## AuAsO3 in C2/m
r²SCAN + spin-orbit coupling results
remark: The undoped crystal's own electrons and holes change the coefficient by 10 μV/K or more up to 10²⁰ per cm³ at 300 K, up to 10²⁰ at 600 K and up to 10²¹ at 900 K, and the second set's often at heavier doping and lower temperature too. Those values, of which some even have their sign reversed, hang on the overlap, and on giving electrons and holes the same relaxation time. r2SCAN can close a real gap. HSE06 gives these bands a gap of 0.30 eV
thermopower S at 300 K (undoped, direction of third-highest electrical conductivity): -29 uV/K
thermopower S at 600 K (undoped, direction of third-highest electrical conductivity): -23 uV/K
thermopower S at 900 K (undoped, direction of third-highest electrical conductivity): -17 uV/K

## Mo2ZrO8 in C2/m, missing O atom, 4i Wyckoff site with reduced coordinates (0.16, 0, 0.28)
r²SCAN+rVV10 with HSE06 band edges results
remark: further charges may be stable
double donor level (2+/+) above Ev: 2.98 eV
double donor level (2+/+) below Ec: 1.31 eV

## hawleyite (CdS), +1% axial strain along [001] at fixed cross-section
PET-OMat-S (machine-learned potential) results
energy difference ΔE with respect to the unstrained lattice: 0.576 meV/atom
axial stress under uniaxial loading (tensile positive): 0.685 GPa

## Zn2La2SbAsO2 in P4mm, temp. 300 K
DFT-r2SCAN results
phonon frequency at 50% of cumulative κ_lat (grain size 100 nm): 66 cm^-1
phonon frequency at 90% of cumulative κ_lat (grain size 100 nm): 332 cm^-1

## VOI2 in Immm
r²SCAN+U+rVV10 results
computed bandgap energy: 0.00 eV

## MgMoF6 in P-31c, +1.6% biaxial strain in the (0001) plane
DFT-PBEsol results
computed bandgap energy: 0.00 eV

## C13H10F3NO2 in P-1
r²SCAN + spin-orbit coupling results
SOC-induced valence-band spin splitting: 0.00 meV
valence-band spin-splitting coefficient α: 0.00 eV Å
SOC-induced conduction-band spin splitting: 0.00 meV
conduction-band spin-splitting constant α: 0.00 eV Å

## NiCo3 in P6_3/mmc
DFT-r2SCAN results
interband part of Im ε(ω) at a photon energy of 0.5 eV: 54
interband part of Im ε(ω) at a photon energy of 0.75 eV: 32
interband part of Im ε(ω) at a photon energy of 1 eV: 24
interband part of Im ε(ω) at a photon energy of 1.25 eV: 33
interband part of Im ε(ω) at a photon energy of 1.5 eV: 43
interband part of Im ε(ω) at a photon energy of 2 eV: 36

## HfSc2N2 in R-3m
DFT-r2SCAN results
average Bader charge of Sc: 1.07 e
average Bader charge of Hf: 2.06 e
average Bader charge of N: -2.02 e

## CaLa6In5 in Immm
DFT-r2SCAN results
C_abs/V of a small sphere in water (400–700 nm): 18 μm²/μm³
C_abs/V of a small sphere in water (700–1350 nm): 4.7 μm²/μm³

## CsMgAsO4·6H2O in F-43m
DFT-r2SCAN results
remark: elastically unstable
density ρ: 2.55 g/cc
observed: density = 2.54 g/cm³ (291.35 K)

## half-Heusler PbAuHo
DFT-r2SCAN results
interband part of Im ε(ω) at a photon energy of 3 eV: 14
interband part of Im ε(ω) at a photon energy of 5 eV: 7.4